Calculated properties

Within r2SCAN+U, FeAgSr2O6 in I4/m is found to have a total spin moment of 0.00 μB/formula unit.